First-principles data

CsSnCO3F (space group P-6m2) by SevenNet-0 (machine-learned potential) → unit cell volume (Z = 1) 128.2 Å³
LiSeS7 (space group Cm) by rVV10 → unit cell volume (Z = 2) 394.3 Å³
ZrRu4Al3 (space group P4/mmm) by PBEsol → unit cell volume (8 atoms) 113.1 Å³
In5P4As (space group R3m) by PBEsol → unit cell volume (hexagonal axes) 777.9 Å³, number of formula units Z 3
YIrSi (space group P2_13) by r²SCAN → unit cell volume 240.4 Å³, number of atoms in the cell 12
GaAlSb2 (space group R3m) by MACE-MPA-0+D3(BJ) (machine-learned potential) → unit cell volume (hexagonal axes) 345.9 Å³, number of formula units Z 3
In3GaSb4 (space group P-43m) by PBE → unit cell volume 281.1 Å³, number of formula units Z 1
omega-hafnium by PBEsol → unit cell volume (3 atoms) 64.15 Å³